1. BaMgAg2Au3 (C2): r²SCAN ⟨d_NN⟩ (Ba site, 20-fold coordination) 3.579 Å